Computed values

* SnGeN2 [I-42d]: DFT-PBE unit cell volume (16 atoms) 240.4 Å³